Simulation summary

[r²SCAN with HSE06 band edges] BiZn2VO6 [P-1, No. 2], point defect Li_Zn, site 2i at 0.28 0.39 0.67, in the growth that favours it most: formation energy E_f of the defect with charge +1 for a Fermi level at the top of the valence band = 1.39 eV, formation energy E_f of the defect with charge 0 for a Fermi level at the top of the valence band = 1.59 eV, formation energy E_f of the defect with charge -1 for a Fermi level at the top of the valence band = 2.56 eV
[r2SCAN] AgSnSbS4 [Imma]: bulk elastic modulus = 61 GPa
[r²SCAN+rVV10] C18H8N5S2 [P21/m]: charge-current spin polarization Pj = 17 %
[r²SCAN+rVV10 with HSE06 band edges] chalcopyrite CuAlTe2, point defect Te_Al: (+1/0) CTL above the VBM = 0.54 eV, (+1/0) CTL below the CBM = 1.73 eV, (0/-1) CTL above the VBM = 1.00 eV, (0/-1) CTL below the CBM = 1.26 eV, (-1/-2) CTL above the VBM = 1.48 eV, (-1/-2) CTL below the CBM = 0.79 eV